Calculated properties

CaVO2(PO4) (space group P21/c, monoclinic) was studied in r²SCAN with spin–orbit coupling, where its valence spin splitting equals 0.00 meV, its valence spin splitting coefficient α equals 0.00 eV Å, its conduction spin splitting equals 0.00 meV and its conduction spin splitting coefficient α equals 0.00 eV Å. Within r²SCAN with spin–orbit coupling, Cs2Cu2PdBr6 (space group C2/m, monoclinic) is found to have a valence spin splitting of 0.00 meV, a valence spin splitting coefficient α of 0.00 eV Å, a conduction spin splitting of 0.00 meV and a conduction spin splitting coefficient α of 0.00 eV Å. K2MoO3S (space group C2/m, monoclinic) was studied in r²SCAN with spin–orbit coupling, where its valence spin splitting equals 0.00 meV, its valence spin splitting coefficient α equals 0.00 eV Å, its conduction spin splitting equals 0.00 meV and its conduction spin splitting coefficient α equals 0.00 eV Å. C19H14IN (space group P-1, triclinic) was studied in r²SCAN with spin–orbit coupling, where its valence spin splitting equals 0.00 meV, its valence spin splitting coefficient α equals 0.00 eV Å, its conduction spin splitting equals 0.00 meV and its conduction spin splitting coefficient α equals 0.00 eV Å.